First-principles data

Q: What does r²SCAN give for the Sr-Ga-Sn compound Sr4GaSn3 in Pmm2, orthorhombic?
A: The intraband plasma frequency is 2.09 eV, the rms Fermi velocity ⟨v_F²⟩^(1/2) is 4.52 ×10⁵ m/s, the ρλ is 56.0 ×10⁻¹⁶ Ω m², the minimum unscreened plasma frequency is 0.54 eV, the maximum plasma energy ħω_p is 3.06 eV and the ρ × λ (best axis) is 28.1 ×10⁻¹⁶ Ω m².

Task: estimate the RPBE result for the (100) surface of Nb3Ir in Pm-3n.
Answer: DFT (RPBE) adsorption energy for H* -0.71 eV, E_ads of OH (RPBE) -1.666 eV and RPBE adsorption energy of H relative to that of OH 0.96 eV

Task: estimate the MS0 result for Fe7Ge in I4/mmm.
Answer: magnetic moment 2.26 μB/atom

Q: What does PBEsol on HSE06 bands + SOC give for holes in 2H-MoTe2 in P63/mmc?
A: The total density-of-states effective mass at 300 K is 1.9 m_e, the effective DOS at 300 K is 6.3 ×10¹⁹ per cm³, the modeled Seebeck coefficient at a carrier concentration of 1 × 10¹⁸ cm⁻³ and 300 K is 520 μV/K, the PF_max (model, 300 K) is 28 μW/(cm K²), the high-frequency dielectric constant ε∞ is 14.4 and the static dielectric constant is 15.6.

Q: What does r2SCAN+rVV10 give for C12H12Eu2O16 in P-1, triclinic?
A: The number of electrons in occupied 2p states per C atom is 2.3, the carbon 2p band centre (filled states only, valence band top at zero) is -5.12 eV, the number of electrons in occupied 2p states per O atom is 4.7 and the oxygen 2p band centre (filled states only, valence band top at zero) is -3.19 eV.

Q: What does r²SCAN give for the Se 3d photoelectron line of 1T-PtSe2 (reference: 2H-NbSe2, in space group 194)?
A: The Fermi-level-referenced binding energy (BE) is 54.34 eV, the binding energy shift ΔEB is 1.24 eV, the initial-state CLS is 1.41 eV and the final-state screening contribution to the chemical shift is -0.17 eV.

Task: estimate the r²SCAN result for As2Mg2O8Sr in R-3, rhombohedral.
Answer: formation energy -2.31 eV per atom

Q: What does r2SCAN+U+rVV10 shifted to the HSE06 gap give for the cesium nickel iridium bromide CsNiIrBr6 in P312, trigonal?
A: The real part of the refractive index at 589 nm with the electric field perpendicular to c is 2.04 and the refractive index nc at 589 nm is 1.96.

Q: What does r2SCAN+rVV10 give for S3SeSn3 in Cmcm, orthorhombic?
A: The real part of the dielectric function at 633 nm is 12 and the imaginary part of the dielectric function at 633 nm is 8.1.

Task: estimate the rev-vdW-DF2 result for a sheet of HfTiS2Se2 in P2/m (2 layers).
Answer: electron work function 5.72 eV

Task: estimate the r²SCAN result for a dilute Cu impurity in niobium nickel phosphide NbNiP in Pnma, orthorhombic (remark: it replaces Ni).
Answer: dissolution enthalpy under solute-saturated conditions 0.63 eV and volume change of the host lattice 1.7 Å³ per solute atom

Task: estimate the r2SCAN+rVV10 result for Ag2GeHgS3Te in Cm, monoclinic.
Answer: formation energy -0.22 eV per atom